DFT results

At the r²SCAN level, Bi$_3$O$_3$Se (R$\bar{3}$) shows a shear modulus of 24 GPa and a Young's modulus of 57 GPa.
At the r²SCAN level, Cd$_2$MoO$_7$Se (P2$_1$) shows a shear modulus of 19 GPa and a Young's modulus of 50 GPa.
According to r²SCAN, GdFeO3-type RhBiO$_3$ has a shear modulus of 68 GPa and a Young's modulus of 182 GPa.
According to r²SCAN, Pt$_3$LaP (I4mm) has a shear modulus of 61.7 GPa, a Young's modulus of 165 GPa, a Poisson ratio of 0.34, a density of 13.7 g/cm³, a hydrostatic bulk modulus of 167 GPa and a universal anisotropy index of 0.07.
At the r²SCAN level, K2SiN2 (Ibam) shows a shear modulus of 21 GPa and a Young's modulus of 55 GPa.
According to r²SCAN, Ti4Co5Al (P4/mmm) has a shear modulus of 95.9 GPa, a Young's modulus of 241 GPa, a Poisson ratio of 0.25, a density of 6.57 g/cm³, a hydrostatic bulk modulus of 164 GPa and a universal anisotropy index of 0.03.
According to r²SCAN, Ag$_4$Cu$_2$Y$_3$ (C2/m) has a shear modulus of 15.5 GPa, a Young's modulus of 43.4 GPa, a Poisson ratio of 0.40, a density of 7.36 g/cm³, a hydrostatic bulk modulus of 66.1 GPa and a universal anisotropy index of 1.9.
According to r²SCAN, Zn$_3$Au$_2$Ba (C2/m) has a shear modulus of 14.9 GPa, a Young's modulus of 41.4 GPa, a Poisson ratio of 0.39, a density of 9.25 g/cm³, a hydrostatic bulk modulus of 58.9 GPa and a universal anisotropy index of 3.8.